Simulation summary

Compound  Symmetry  Functional  Result
NaMgAlCl6  P-31c  r2SCAN + SOC  spin-splitting energy ΔE (VB) 0.00 meV; linear-in-k valence-band spin-splitting parameter 0.00 eV Å; spin-splitting energy ΔE (CB) 0.00 meV; CB spin-splitting coefficient α 0.00 eV Å
YMoB4  Pbam  r2SCAN + SOC  spin-splitting energy ΔE (VB) 0.00 meV; linear-in-k valence-band spin-splitting parameter 0.00 eV Å; spin-splitting energy ΔE (CB) 0.00 meV; CB spin-splitting coefficient α 0.00 eV Å
triclinic Zr₄O₅N₂  P1  r2SCAN + SOC  spin-splitting energy ΔE (VB) 4 meV; linear-in-k valence-band spin-splitting parameter 0.07 eV Å; spin-splitting energy ΔE (CB) 0.00 meV
PbPtTeO6  P-31c  r2SCAN + SOC  spin-splitting energy ΔE (VB) 0.00 meV; linear-in-k valence-band spin-splitting parameter 0.00 eV Å; spin-splitting energy ΔE (CB) 0.00 meV; CB spin-splitting coefficient α 0.00 eV Å
orthorhombic RaH₂Cl₄  Fddd  r2SCAN + SOC  spin-splitting energy ΔE (VB) 0.00 meV; linear-in-k valence-band spin-splitting parameter 0.00 eV Å; spin-splitting energy ΔE (CB) 0.00 meV; CB spin-splitting coefficient α 0.00 eV Å
triclinic C₁₁H₁₁NO₃S₂  P1̄  r2SCAN + SOC  spin-splitting energy ΔE (VB) 0.00 meV; linear-in-k valence-band spin-splitting parameter 0.00 eV Å; spin-splitting energy ΔE (CB) 0.00 meV; CB spin-splitting coefficient α 0.00 eV Å
monoclinic GaLaBr₄  C2/m  r2SCAN + SOC  spin-splitting energy ΔE (VB) 0.00 meV; linear-in-k valence-band spin-splitting parameter 0.00 eV Å; spin-splitting energy ΔE (CB) 0.00 meV; CB spin-splitting coefficient α 0.00 eV Å
Y3Ag3ZrTe8  R-3m  r2SCAN + SOC  spin-splitting energy ΔE (VB) 0.00 meV; linear-in-k valence-band spin-splitting parameter 0.00 eV Å; spin-splitting energy ΔE (CB) 0.00 meV; CB spin-splitting coefficient α 0.00 eV Å
monoclinic LaKI₄  P2/m  r2SCAN + SOC  spin-splitting energy ΔE (VB) 0.00 meV; linear-in-k valence-band spin-splitting parameter 0.00 eV Å; spin-splitting energy ΔE (CB) 0.00 meV; CB spin-splitting coefficient α 0.00 eV Å
monoclinic V₂MgO₆  P2₁  r2SCAN + SOC  spin-splitting energy ΔE (VB) 0.00 meV; spin-splitting energy ΔE (CB) 0.00 meV; CB spin-splitting coefficient α 0.08 eV Å
monoclinic Ca₂P₆O₁₇  P2₁  r2SCAN + SOC  spin-splitting energy ΔE (VB) 0.00 meV; spin-splitting energy ΔE (CB) 0.00 meV
triclinic ZrAg₂SrCl₈  P1̄  r2SCAN + SOC  spin-splitting energy ΔE (VB) 0.00 meV; linear-in-k valence-band spin-splitting parameter 0.00 eV Å; spin-splitting energy ΔE (CB) 0.00 meV; CB spin-splitting coefficient α 0.00 eV Å
orthorhombic K₂SO₄  Pnma  r2SCAN + SOC  spin-splitting energy ΔE (VB) 0.00 meV; linear-in-k valence-band spin-splitting parameter 0.00 eV Å; spin-splitting energy ΔE (CB) 0.00 meV; CB spin-splitting coefficient α 0.00 eV Å
orthorhombic InBa₃Sb₃  Cmce  r2SCAN + SOC  spin-splitting energy ΔE (VB) 0.00 meV; linear-in-k valence-band spin-splitting parameter 0.00 eV Å; spin-splitting energy ΔE (CB) 0.00 meV; CB spin-splitting coefficient α 0.00 eV Å
monoclinic NH₄CaBr₃  P2₁  r2SCAN + SOC  spin-splitting energy ΔE (VB) 0.00 meV; spin-splitting energy ΔE (CB) 0.00 meV
triclinic BiNaH₂F₈  P1̄  r2SCAN + SOC  spin-splitting energy ΔE (VB) 0.00 meV; linear-in-k valence-band spin-splitting parameter 0.00 eV Å; spin-splitting energy ΔE (CB) 0.00 meV; CB spin-splitting coefficient α 0.00 eV Å
K3PO3S  R3c  r2SCAN + SOC  spin-splitting energy ΔE (VB) 0.00 meV; spin-splitting energy ΔE (CB) 0.00 meV
monoclinic Al₄Na₃KGe₄O₁₆  P2₁  r2SCAN + SOC  spin-splitting energy ΔE (VB) 0.00 meV; spin-splitting energy ΔE (CB) 0.00 meV
monoclinic C₁₄H₂₀O₃S  C2  r2SCAN + SOC  spin-splitting energy ΔE (VB) 0.00 meV; spin-splitting energy ΔE (CB) 0.00 meV
K-form P₄N₄Cl₈  -  r2SCAN + SOC  spin-splitting energy ΔE (VB) 0.00 meV; linear-in-k valence-band spin-splitting parameter 0.00 eV Å; spin-splitting energy ΔE (CB) 0.00 meV; CB spin-splitting coefficient α 0.00 eV Å
GaSnTaO6  P-31c  r2SCAN + SOC  spin-splitting energy ΔE (VB) 0.00 meV; linear-in-k valence-band spin-splitting parameter 0.00 eV Å; spin-splitting energy ΔE (CB) 0.00 meV; CB spin-splitting coefficient α 0.00 eV Å
orthorhombic BiYO₃  Pnma  r2SCAN + SOC  spin-splitting energy ΔE (VB) 0.00 meV; linear-in-k valence-band spin-splitting parameter 0.00 eV Å; spin-splitting energy ΔE (CB) 0.00 meV; CB spin-splitting coefficient α 0.00 eV Å
monoclinic C₃H₇N₂O₄PS  P2₁/c  r2SCAN + SOC  spin-splitting energy ΔE (VB) 0.00 meV; linear-in-k valence-band spin-splitting parameter 0.00 eV Å; spin-splitting energy ΔE (CB) 0.00 meV; CB spin-splitting coefficient α 0.00 eV Å
orthorhombic AlAsO₄  Cmmm  r2SCAN + SOC  spin-splitting energy ΔE (VB) 0.00 meV; linear-in-k valence-band spin-splitting parameter 0.00 eV Å; spin-splitting energy ΔE (CB) 0.00 meV; CB spin-splitting coefficient α 0.00 eV Å